HSE06 hybrid DFT gives Os in P6_3/mmc, #194 a θ_Debye of 502 K. In experiments on it, the Debye temperature is 500 K (0 K).
HSE06+D3 gives bcc Cr a θ_Debye of 600 K. In experiments on it, the Debye temperature is 630 K (bcc).
r2SCAN meta-GGA predicts that NiLa4Si3 in Pmm2, #25 (remark: metallic, and in good metals electrons carry most of the heat) has a θ_Debye of 225 K and a lower limit of lattice thermal conductivity of 0.51 W/m·K.
r²SCAN0 predicts that marcasite CrSb2 has a θ_Debye of 287 K. In the lab, CrSb2 (Pnnm) shows a Debye temperature of 290 K (marcasite/loellingite type, 90 K, calorimetric, maximum of the temperature-dependent Debye temperature).
r2SCAN meta-GGA gives rutile NbO2 (remark: metallic, and in good metals electrons carry most of the heat) a θ_Debye of 608 K and a lower limit of lattice thermal conductivity of 1.8 W/m·K. In the lab, NbO2 (tetragonal, I41/a) shows a Debye temperature of 597.1 K (298 K, from elastic constants, Hill average from single-crystal constants, ultrasonic pulse).